First-principles data

Calculations on YAlSi (space group P6̄2m) with PBEsol yield a calculated band gap of 0.00 eV.
Calculations on Rb2NaCrF6 (space group Fm-3m) with r2SCAN + SOC yield a total spin magnetisation (μ₀M_spin) of 0.24 T.
With r²SCAN, we obtain for 189Os Mössbauer spectroscopy of OsO₂ (space group Pa3̄) an Os isomer shift relative to a ¹⁸⁹Ir source of 1.13 mm/s.
With PBEsol, we obtain for Zn₄Sb₂IBr (space group I4̄) an atomic volume of 28.9 Å³ per atom.
Calculations on WCo3 (space group P-6m2) with r²SCAN yield a spectral width of the hyperbolic regime of 0.00 eV and an average interband contribution to Im(ε) in the 800–2500 nm range of 64.
Calculations on Ac₆PuO₁₂ (space group R3̄) with r2SCAN+U yield a magnitude of ms(Pu) with SOC of 2.02 μ_B and a total ms (with SOC) of 1.88 μB per formula unit.
Calculations on NbCo₃ (space group R3̄m) with r²SCAN yield a partial DOS of Nb 4d states at EF per eV and Nb atom of 0.16 and a partial DOS of Co 3d states at EF per eV and Co atom of 0.78.
Calculations on U₂Co₂Sn (space group P4/mbm) with r²SCAN yield an electron occupation of the 6d subshell per uranium atom of 3.1, a DOS-weighted average of E − EF over occupied U 6d states of -2.79 eV, an electron occupation of the 5f subshell per uranium atom of 2.9, a DOS-weighted average of E − EF over occupied U 5f states of -0.98 eV, an electron occupation of the 3d subshell per cobalt atom of 7.8 and a DOS-weighted average of E − EF over occupied Co 3d states of -2.21 eV.
Calculations on Mg2MnCr3S8 (space group R-3m) (at 600 K) with r²SCAN (remark: metallic, and in good metals electrons carry most of the heat; the lattice part leaves out scattering by electrons, so may be too high) yield an a-axis phonon thermal conductivity κph of 4.7 W m-1 K-1, a b-direction phonon thermal conductivity kph of 4.7 W m-1 K-1 and a c-axis phonon thermal conductivity kph of 3.4 W m-1 K-1.
Calculations on Pb₃SnSe₄ (space group P4/mmm) with r2SCAN+rVV10 yield a formation energy per atom of -0.61 eV/atom.
Calculations on hexagonal Laves phase MgIr₂ with r²SCAN yield an unscreened free-electron (Drude) plasma energy of 4.57 eV, a minimum unscreened plasma energy over polarizations of 4.13 eV, a lowest-energy plasmon of 16.74 eV, a plasmonic quality factor −ε1/ε2 at 633 nm of 0.01, a total solar absorptance of an opaque surface of 37 % and a visible transmittance T_vis at a film thickness of 10 nm of 13 %.
With r²SCAN, we obtain for K₈Sb₂Se (space group P3m1) a theoretical density of 2.48 g/cm³, an E_hull (compound itself excluded from the hull) of 43 meV/atom and a cohesive energy (E_coh) of 2.03 eV/atom.
With SevenNet-0 (machine-learned potential), we obtain for TiAgZn (space group P6̄m2) a K0 of 105 GPa.
With PBEsol, we obtain for Y₂CdAg (space group Fm3̄m) a density of electronic states g(E) within roughly 0.4 eV on either side of the Fermi level of 0.991 states/eV per atom.
Calculations on HfIrCu4 (space group F-43m) with PET-OMat-S (machine-learned potential) yield a formation energy per atom of -0.28 eV/atom.
With HSE06 + SOC, we obtain for free holes in SiAs₄Te₇ (space group P3̄m1) a Seebeck coefficient S at T = 600 K and doping concentration 1e+20 cm⁻³ of 216 μV K⁻¹ and a Seebeck coefficient S at T = 600 K and doping concentration 1e+21 cm⁻³ of 28 μV K⁻¹.
Calculations on Au₂GeBi (space group R3̄m) with r²SCAN yield a DOS at the Fermi level (SOC included) of 0.42 per eV per atom.
With r2SCAN with HSE06 band edges, we obtain for Al replacing Si in GeSi₂O₆ (space group C2/c) (in the growth regime where the defect forms most readily) (remark: further charges may be stable) a defect formation energy of the 0 charge state for EF at the valence band edge of 1.67 eV and a defect formation energy of the -1 charge state for EF at the valence band edge of 4.10 eV.
With r²SCAN, we obtain for ScGaAl2 (space group P4/mmm) an absolute value of eQV_zz/h at the gallium nucleus of 24.3 MHz, a highest pure quadrupole resonance frequency of gallium of 12.1 MHz, an EFG Vzz (Al) of 2.00 ×10²¹ V/m², an electric field gradient asymmetry η at the aluminum nucleus of 0.59, an absolute value of eQV_zz/h at the aluminum nucleus of 7.08 MHz and a highest pure quadrupole resonance frequency of aluminum of 2.01 MHz.
With HSEsol, we obtain for Pb3HgSTe3 (space group R3m) a calculated direct gap Eg,dir of 0.927 eV.
With r²SCAN, we obtain for SnOF₂ (space group Pca2₁) a Kurtz–Perry effective second-harmonic generation coefficient dKP of 1.39 pm/V, a max. d_SHG (all polarizations parallel) of 3.26 pm/V and a Miller coefficient of 0.186 pm/V.
With r²SCAN, we obtain for KBS₄O₁₂Cl₄ (space group Cc) a ΔE_hull of 5 meV/atom, a cohesive energy (E_coh) of 3.99 eV/atom and a theoretical density of 2.04 g/cm³.
With r²SCAN, we obtain for BaIrGa₄ (space group Pmma) an ε2 at 0.5 eV excluding the intraband (Drude) term of 21, an ε2 at 0.75 eV excluding the intraband (Drude) term of 23, an ε2 at 1 eV excluding the intraband (Drude) term of 23, an ε2 at 1.25 eV excluding the intraband (Drude) term of 27, an ε2 at 1.5 eV excluding the intraband (Drude) term of 25 and an ε2 at 2 eV excluding the intraband (Drude) term of 18.
Calculations on Sc₂NiPdC (space group P4/mmm) with r²SCAN yield an EFG Vzz (C) of -1.54 ×10²¹ V/m² and an electric field gradient asymmetry η at the carbon nucleus of 0.00.